DFT results

Formula  Symmetry  Case  Functional  Remark  Result
Cd4SnGeO8  #12  -  HSE06  -  lowest Γ-point phonon frequency excluding acoustic modes (imaginary reported as negative) 65.58 cm^-1
Ba3Si2Ge2  Immm  -  PBEsol  -  lowest Γ-point phonon frequency excluding acoustic modes (imaginary reported as negative) 48.50 cm^-1
Cs3Au2Cl  #71  -  PBEsol  -  lowest Γ-point phonon frequency excluding acoustic modes (imaginary reported as negative) 23.95 cm^-1; relative permittivity ε_r (electronic contribution, averaged over directions) 3.526; long-wavelength refractive index n_∞ averaged over polarisation directions 1.878
MgZn4SSe4  #119  at the lattice parameters of CdZn4SSe4  PET-OMAD-S+D3(BJ) (machine-learned potential)  -  lowest Γ-point phonon frequency excluding acoustic modes (imaginary reported as negative) 44.72 cm^-1
TiPt2O6  P-31m  -  r²SCAN  -  lowest Γ-point phonon frequency excluding acoustic modes (imaginary reported as negative) 154.5 cm^-1; directionally averaged lattice thermal conductivity κ_L at 300 K 30.20 W m-1 K-1; κ_L (⊥ c, 300 K) 34.75 W m-1 K-1; c-axis κ_lat at 300 K 21.08 W m-1 K-1; directionally averaged lattice thermal conductivity at 300 K without isotope scattering 30.60 W m-1 K-1
Sc2MnAuC  P4/mmm  at 2 GPa  MACE-MPA-0 (machine-learned potential)  not the ground state  lowest Γ-point phonon frequency excluding acoustic modes (imaginary reported as negative) 61.53 cm^-1
LaGaSe2  P21  -  HSE06  -  lowest Γ-point phonon frequency excluding acoustic modes (imaginary reported as negative) 49.91 cm^-1
Lu5ScWO12  #1  -  PBEsol  -  lowest Γ-point phonon frequency excluding acoustic modes (imaginary reported as negative) 81.28 cm^-1; relative permittivity ε_r (electronic contribution, averaged over directions) 4.878; long-wavelength refractive index n_∞ averaged over polarisation directions 2.209